Calculated properties

ordered Rb0.75Li0.25F in R-3c, No. 167; the Bethe-Salpeter equation for an X-ray absorption spectrum (on r2SCAN's bands); Li K-edge XANES first-peak cross section (BSE): 6.70 Mb